First-principles data

According to AM05, rhombohedral Co3Lu [R-3m] has a unit cell volume (hexagonal axes) of 482.4 Å³ and a number of atoms in the cell of 36.
According to HSE06, Na2Pd3O4 [Immm] has a unit cell volume (Z = 2) of 219.6 Å³.